Compound, Symmetry, Theory, Result
YHf4Co5, P4/mmm, DFT-PBEsol, cell volume 155.5 Å³; number of atoms in the cell 10
Na2PtBi, "P63/mmc, #194", DFT-r2SCAN, unit cell volume (8 atoms) 201.8 Å³
Hf3NbFe8, R3m, DFT-r2SCAN, "volume of the unit cell (hexagonal axes, Z = 3) 513.7 Å³"
alpha-gallium oxide, "R-3c, #167", DFT-r2SCAN, unit cell volume (hexagonal axes) 291.5 Å³; number of atoms in the cell 30; volume per atom 9.716 Å³
In6GaSb7, R3m, DFT-PBE, cell volume (hexagonal axes) 1495 Å³; number of atoms in the cell 42
Cd3Hg3S2Se4, "P1, #1", GAM, unit cell volume 366.5 Å³; number of atoms in the cell 12
Hf2BeZnB, Amm2, DFT-r2SCAN, unit cell volume 138.4 Å³; number of formula units Z 2; volume per atom 13.84 Å³
KBa3LaIn4Bi5, "Pc, #7", r2SCAN+rVV10, unit-cell volume (28 atoms) 980.8 Å³
olivine-type cadmium orthogermanate, -, DFT-r2SCAN, unit cell volume 385.0 Å³; number of atoms in the cell 28
TiTa6Ru5, Cmmm, DFT-r2SCAN, volume of the conventional unit cell 378.5 Å³; number of atoms in the cell 24
Ba4SrAg, C2/c, DFT-r2SCAN, cell volume 1312 Å³; number of formula units Z 4
Ga3AlTeSe3, "P3m1, #156", r2SCAN+D3(BJ), conventional cell volume 416.9 Å³; number of atoms in the cell 16; volume per atom 26.06 Å³
LiIrS2, "R-3m, #166", r2SCAN+rVV10, volume of the unit cell (hexagonal axes) 190.2 Å³; number of atoms in the cell 12
TaTiCo4Al4, "Cmmm, #65", HISS, unit cell volume 279.6 Å³; number of formula units Z 2; volume per atom 13.98 Å³
MgGe2O3, "C2/m, #12", DFT (LDA), conventional cell volume 335.4 Å³; number of formula units Z 4
VTeS, "C2/m, #12", r2SCAN+rVV10, unit-cell volume (12 atoms) 260.5 Å³
ZrIr6Al5, "Cmmm, #65", DFT-r2SCAN, unit cell volume 342.5 Å³; number of atoms in the cell 24; volume per atom 14.27 Å³
Mg2ZnO3, C2/m, MACE-MPA-0 (machine-learned potential), volume of the conventional unit cell 117.9 Å³; number of formula units Z 2
Sc2ZrCu3, "P4/mmm, #123", MACE-MPA-0 (machine-learned potential), unit-cell volume 104.3 Å³; number of formula units Z 1
Cu3AgSn2S4Se2, P1, DFT-r2SCAN, unit cell volume 264.7 Å³; number of formula units Z 1
Rb2NaSrCl5, "Cmc21, #36", r2SCAN+rVV10, conventional cell volume 1079 Å³; number of formula units Z 4
Ca2Ag4Ga3Sn, "P-4m2, #115", DFT-r2SCAN, conventional cell volume 215.2 Å³; number of formula units Z 1
Zn3GeO4, "R3m, #160", rVV10, conventional cell volume (hexagonal axes) 309.5 Å³; number of atoms in the cell 24
TlCu3S8, "R-3, #148", r2SCAN+rVV10, volume of the unit cell (hexagonal axes) 629.6 Å³; number of atoms in the cell 36